Calculated properties

With r2SCAN, we obtain for Ba2AlGe [Amm2] a number of 4p electrons per germanium atom in filled states of 3.8 and a DOS-weighted average of E − EF over occupied Ge 4p states of -1.71 eV.

With r2SCAN, we obtain for La3Y2TaN6 [C2/m] a number of 5d electrons per tantalum atom in filled states of 2.7, a DOS-weighted average of E − EF over occupied Ta 5d states of -4.17 eV, a number of 2p electrons per nitrogen atom in filled states of 4.0 and a DOS-weighted average of E − EF over occupied N 2p states of -3.37 eV.

Calculations on AgBiF4 [I4_1/amd] with r2SCAN yield a number of 4d electrons per silver atom in filled states of 10, a band center ε_4d − E_VBM of occupied Ag states of -0.51 eV, a number of 6s electrons per bismuth atom in filled states of 1.9, a band center ε_6s − E_VBM of occupied Bi states of -8.54 eV, a number of 6p electrons per bismuth atom in filled states of 1.0 and a band center ε_6p − E_VBM of occupied Bi states of -5.31 eV.

Calculations on UPuNiPt [F-43m] with r2SCAN yield a number of 5f electrons per plutonium atom in filled states of 5.5, a DOS-weighted average of E − EF over occupied Pu 5f states of -1.20 eV, a number of 3d electrons per nickel atom in filled states of 8.8, a DOS-weighted average of E − EF over occupied Ni 3d states of -1.76 eV, a number of 5d electrons per platinum atom in filled states of 8.6 and a DOS-weighted average of E − EF over occupied Pt 5d states of -4.22 eV.

With r2SCAN, we obtain for HfNiCuIn [F-43m] a number of 5d electrons per hafnium atom in filled states of 3.3, a DOS-weighted average of E − EF over occupied Hf 5d states of -2.57 eV, a number of 3d electrons per nickel atom in filled states of 8.9, a DOS-weighted average of E − EF over occupied Ni 3d states of -1.86 eV, a number of 3d electrons per copper atom in filled states of 9.7 and a DOS-weighted average of E − EF over occupied Cu 3d states of -3.58 eV.

With r2SCAN+rVV10, we obtain for Sr5SiSb2 [Pnma] a number of 3p electrons per silicon atom in filled states of 4.4, a band center ε_3p − E_VBM of occupied Si states of -0.51 eV, a number of 5s electrons per antimony atom in filled states of 1.8, a band center ε_5s − E_VBM of occupied Sb states of -8.21 eV, a number of 5p electrons per antimony atom in filled states of 4.9 and a band center ε_5p − E_VBM of occupied Sb states of -1.36 eV.

With r2SCAN+rVV10, we obtain for Tl2CeBiS4 [P2/m] a number of 6s electrons per thallium atom in filled states of 1.9, a band center ε_6s − E_VBM of occupied Tl states of -5.37 eV, a number of 6p electrons per thallium atom in filled states of 0.9, a number of 5d electrons per cerium atom in filled states of 1.7, a number of 4f electrons per cerium atom in filled states of 1.2 and a band center ε_4f − E_VBM of occupied Ce states of -0.30 eV.

With r2SCAN, we obtain for LaAgAs2 [Fmm2] a number of 5d electrons per lanthanum atom in filled states of 2.1, a number of 4f electrons per lanthanum atom in filled states of 0.2, a DOS-weighted average of E − EF over occupied La 4f states of -1.49 eV, a number of 4d electrons per silver atom in filled states of 9.8, a DOS-weighted average of E − EF over occupied Ag 4d states of -4.56 eV and a number of 4s electrons per arsenic atom in filled states of 1.6.

Calculations on RbNpWO6 [Imma] with r2SCAN+U yield a number of 5d electrons per tungsten atom in filled states of 2.9, a band center ε_5d − E_VBM of occupied W states of -5.09 eV, a number of 2p electrons per oxygen atom in filled states of 4.7 and a band center ε_2p − E_VBM of occupied O states of -3.13 eV.

Calculations on C14H10CdN6Zn [Cccm] with r2SCAN+rVV10 yield a number of 2p electrons per nitrogen atom in filled states of 3.7, a band center ε_2p − E_VBM of occupied N states of -2.83 eV, a number of 1s electrons per hydrogen atom in filled states of 0.7 and a band center ε_1s − E_VBM of occupied H states of -5.23 eV.

With r2SCAN+rVV10, we obtain for KPbHgCl5 [C2/c] a number of 3p electrons per potassium atom in filled states of 6.0, a band center ε_3p − E_VBM of occupied K states of -12.10 eV, a number of 6s electrons per lead atom in filled states of 2.0, a band center ε_6s − E_VBM of occupied Pb states of -5.88 eV, a number of 6p electrons per lead atom in filled states of 1.2 and a number of 5d electrons per mercury atom in filled states of 10.

With r2SCAN, we obtain for La2Pt4AuSb3 [P-4m2] a number of 5d electrons per gold atom in filled states of 9.7, a DOS-weighted average of E − EF over occupied Au 5d states of -4.54 eV, a number of 5s electrons per antimony atom in filled states of 1.5, a DOS-weighted average of E − EF over occupied Sb 5s states of -10.39 eV, a number of 5p electrons per antimony atom in filled states of 3.4 and a DOS-weighted average of E − EF over occupied Sb 5p states of -4.13 eV.

With r2SCAN, we obtain for SrYGe3 [Cmcm] a number of 4d electrons per yttrium atom in filled states of 2.1, a DOS-weighted average of E − EF over occupied Y 4d states of -2.45 eV, a number of 4s electrons per germanium atom in filled states of 1.5, a DOS-weighted average of E − EF over occupied Ge 4s states of -8.77 eV, a number of 4p electrons per germanium atom in filled states of 3.1 and a DOS-weighted average of E − EF over occupied Ge 4p states of -2.98 eV.

Calculations on CaMg14ZnO16 [P4/mmm] with r2SCAN yield a number of 3d electrons per zinc atom in filled states of 9.9, a band center ε_3d − E_VBM of occupied Zn states of -4.50 eV, a number of 2p electrons per oxygen atom in filled states of 5.5 and a band center ε_2p − E_VBM of occupied O states of -2.31 eV.

Calculations on TaTe3 [P2_1/m] with r2SCAN+rVV10 yield a number of 5d electrons per tantalum atom in filled states of 4.0, a DOS-weighted average of E − EF over occupied Ta 5d states of -3.09 eV, a number of 5s electrons per tellurium atom in filled states of 1.8, a DOS-weighted average of E − EF over occupied Te 5s states of -11.64 eV, a number of 5p electrons per tellurium atom in filled states of 4.2 and a DOS-weighted average of E − EF over occupied Te 5p states of -3.34 eV.

Calculations on BaY2TiN4 [Cmcm] with r2SCAN yield a number of 2p electrons per nitrogen atom in filled states of 4.3 and a band center ε_2p − E_VBM of occupied N states of -1.70 eV.

Calculations on IrTe6Cl3 [R-3c] with r2SCAN+rVV10 yield a number of 5d electrons per iridium atom in filled states of 8.0, a band center ε_5d − E_VBM of occupied Ir states of -2.59 eV, a number of 5s electrons per tellurium atom in filled states of 1.9, a band center ε_5s − E_VBM of occupied Te states of -11.09 eV, a number of 5p electrons per tellurium atom in filled states of 3.8 and a band center ε_5p − E_VBM of occupied Te states of -3.12 eV.

Calculations on SrPdSn3 [I4mm] with r2SCAN yield a number of 4d electrons per palladium atom in filled states of 9.4, a DOS-weighted average of E − EF over occupied Pd 4d states of -3.60 eV, a number of 5s electrons per tin atom in filled states of 1.6, a DOS-weighted average of E − EF over occupied Sn 5s states of -7.27 eV, a number of 5p electrons per tin atom in filled states of 2.8 and a DOS-weighted average of E − EF over occupied Sn 5p states of -3.01 eV.

With r2SCAN+rVV10, we obtain for Na2Ca3Br8 [C2/m] a number of 4p electrons per bromine atom in filled states of 5.7 and a band center ε_4p − E_VBM of occupied Br states of -1.08 eV.

With r2SCAN+rVV10, we obtain for YNiTe2 [P2/m] a number of 4d electrons per yttrium atom in filled states of 2.1, a number of 3d electrons per nickel atom in filled states of 8.9, a DOS-weighted average of E − EF over occupied Ni 3d states of -1.59 eV, a number of 5s electrons per tellurium atom in filled states of 1.7, a DOS-weighted average of E − EF over occupied Te 5s states of -11.55 eV and a number of 5p electrons per tellurium atom in filled states of 4.5.

With r2SCAN+rVV10, we obtain for Y4PTe3 [I4/mmm] a number of 4d electrons per yttrium atom in filled states of 2.2, a number of 3p electrons per phosphorus atom in filled states of 4.0, a DOS-weighted average of E − EF over occupied P 3p states of -3.33 eV, a number of 5s electrons per tellurium atom in filled states of 1.6, a DOS-weighted average of E − EF over occupied Te 5s states of -12.93 eV and a number of 5p electrons per tellurium atom in filled states of 4.5.

Calculations on AgIn4Ga [I4/mcm] with r2SCAN yield a number of 4d electrons per silver atom in filled states of 9.8, a DOS-weighted average of E − EF over occupied Ag 4d states of -5.30 eV, a number of 5s electrons per indium atom in filled states of 1.3, a DOS-weighted average of E − EF over occupied In 5s states of -4.85 eV, a number of 5p electrons per indium atom in filled states of 1.8 and a DOS-weighted average of E − EF over occupied In 5p states of -3.60 eV.

Calculations on KEuS2 [R-3m] with r2SCAN+rVV10 yield a number of 3p electrons per potassium atom in filled states of 6.0, a DOS-weighted average of E − EF over occupied K 3p states of -12.92 eV, a number of 5d electrons per europium atom in filled states of 1.8, a number of 4f electrons per europium atom in filled states of 6.4, a DOS-weighted average of E − EF over occupied Eu 4f states of -0.97 eV and a number of 3p electrons per sulfur atom in filled states of 4.8.

With r2SCAN, we obtain for MnPt3Ga [C2/c] a number of 3d electrons per manganese atom in filled states of 5.5, a DOS-weighted average of E − EF over occupied Mn 3d states of -3.17 eV, a number of 5d electrons per platinum atom in filled states of 9.0, a DOS-weighted average of E − EF over occupied Pt 5d states of -3.46 eV, a number of 4s electrons per gallium atom in filled states of 1.2 and a DOS-weighted average of E − EF over occupied Ga 4s states of -7.67 eV.

With r2SCAN, we obtain for CuAu-ordered CuAlS2 a number of 3d electrons per copper atom in filled states of 9.8, a band center ε_3d − E_VBM of occupied Cu states of -1.72 eV, a number of 3p electrons per aluminum atom in filled states of 1.6, a number of 3p electrons per sulfur atom in filled states of 4.8 and a band center ε_3p − E_VBM of occupied S states of -4.39 eV.

With r2SCAN, we obtain for AcRe2O8Br [C2/m] a number of 6d electrons per actinium atom in filled states of 1.0, a band center ε_6d − E_VBM of occupied Ac states of -3.29 eV, a number of 5f electrons per actinium atom in filled states of 0.4, a band center ε_5f − E_VBM of occupied Ac states of -2.59 eV, a number of 5d electrons per rhenium atom in filled states of 3.8 and a band center ε_5d − E_VBM of occupied Re states of -5.22 eV.

Calculations on LaPd2Sn2 [I4/mmm] with r2SCAN yield a number of 5s electrons per tin atom in filled states of 1.3, a DOS-weighted average of E − EF over occupied Sn 5s states of -7.76 eV, a number of 5p electrons per tin atom in filled states of 2.8 and a DOS-weighted average of E − EF over occupied Sn 5p states of -2.79 eV.

Calculations on Dy2Cu12Ga5 [R-3m] with r2SCAN yield a number of 4p electrons per gallium atom in filled states of 2.7 and a DOS-weighted average of E − EF over occupied Ga 4p states of -4.04 eV.

With r2SCAN, we obtain for FrGaGe [P-6m2] a number of 4s electrons per gallium atom in filled states of 1.2, a DOS-weighted average of E − EF over occupied Ga 4s states of -6.68 eV, a number of 4p electrons per gallium atom in filled states of 2.1, a DOS-weighted average of E − EF over occupied Ga 4p states of -3.22 eV, a number of 4s electrons per germanium atom in filled states of 1.3 and a DOS-weighted average of E − EF over occupied Ge 4s states of -8.47 eV.

With r2SCAN, we obtain for Na2CaZrSi2O7F2 [P21/c] a number of 2p electrons per fluorine atom in filled states of 5.7 and a band center ε_2p − E_VBM of occupied F states of -2.37 eV.

Calculations on CeGdCu2O2Se2 [P4mm] with r2SCAN yield a number of 4f electrons per gadolinium atom in filled states of 7.1, a band center ε_4f − E_VBM of occupied Gd states of -5.80 eV, a number of 3d electrons per copper atom in filled states of 9.8, a band center ε_3d − E_VBM of occupied Cu states of -3.13 eV, a number of 2p electrons per oxygen atom in filled states of 4.7 and a band center ε_2p − E_VBM of occupied O states of -4.97 eV.

Calculations on Sr2PbO4 [Pbam] with r2SCAN yield a number of 6s electrons per lead atom in filled states of 1.0, a band center ε_6s − E_VBM of occupied Pb states of -6.21 eV, a number of 6p electrons per lead atom in filled states of 0.9, a band center ε_6p − E_VBM of occupied Pb states of -2.60 eV, a number of 2p electrons per oxygen atom in filled states of 5.1 and a band center ε_2p − E_VBM of occupied O states of -1.18 eV.